Computed values

When luzonite AlGa$_3$As$_4$ (P-43m, No. 215) is calculated with DFT (PBE), the formation energy referenced to the F-43m phases of GaAs and AlAs is 2.331 meV per atom.